Task: estimate the r²SCAN result for BaHfAs2O8 (No. 12).
Answer: net spin moment 0.00 μB/atom

Task: estimate the RPBE+D3 result for BeTe (F-43m) (+2% uniaxial strain along [111], other dimensions held).
Answer: effective mass of electrons 0.29 m₀

Task: estimate the PBEsol result for InCoSc2 (No. 123) (remark: the magnetic order is undecided).
Answer: net spin moment 0.12 μB/atom

Q: What does r²SCAN give for BaTa2O6 (barium metatantalate) (No. 55)?
A: The net spin moment is 0.00 μB/atom.